crystal; space group; case; functional; remark; result
SnBeS2; P-4m2, No. 115; -; PBEsol; -; "density 3.809 g/cm³; mean distance to the nearest neighbour 2.283 Å; lattice constant a 3.619 Å; lattice constant c 6.384 Å; mean distance from the Sn site to its 4 nearest neighbours 2.755 Å"
CaLiF3; Pm-3m, No. 221; -; r²SCAN; -; formation energy -3.7 eV per atom
Pd2GeTe6; P-3m1; -; r2SCAN, from the optical spectrum; -; plasma energy of the free electrons 4.53 eV
InAu2Sb; P-6m2; -; PET-MAD-S 1.6 (machine-learned potential); without LO-TO splitting; highest zone-center phonon frequency 160 cm⁻¹
NiCa2H6; Fm-3m, No. 225; -; r²SCAN; -; "density 2.80 g/cm³; cohesive energy 3.06 eV/atom; states at Fermi level 0.02 per eV per atom"
fluorite-type lutetium dihydride; -; +2.25% biaxial strain in the (001) plane, other dimensions held; r²SCAN; -; "density of states within about 0.2 eV of the Fermi level 0.187 states/eV per atom; mean Fermi velocity 7.563 10⁵ m/s; Drude plasma energy (mean over directions) 5.145 eV; Drude plasma energy (in the basal plane) 5.162 eV; Drude plasma energy (along c) 5.113 eV; resistivity times mean free path, ρλ (mean over directions) 14.36 10⁻¹⁶ Ω m²"
double perovskite strontium yttrium niobate; -; -; r²SCAN; -; "density 5.34 g/cm³; energy above competing phases -34 meV/atom; cohesive energy 6.51 eV/atom"
LaMnSiN3; Cm; -; HSE06; -; "calculated least direct gap 2.75 eV; density 5.46 g/cm³"
Li2IrPt; P-6m2; -; r2SCAN+rVV10; -; volume 13 Å³ per atom
Al4AsP3; P-43m, No. 215; -; r²SCAN; -; "hole mass (harmonic mean over directions) 0.335 m_e; energy of mixing from AlAs and AlP in the F-43m structure 5.273 meV/atom"
VGa2La2O7Br; P4bm, No. 100; -; r2SCAN+U; -; "largest atomic moment 1.44 μB; magnetisation 0.00 T; lead of parallel spins over the best other order -4 meV per magnetic atom"
Ta3AsTe3; P63/m, No. 176; -; r²SCAN; -; "bulk modulus 82 GPa; shear modulus 52 GPa; Young's modulus 129 GPa"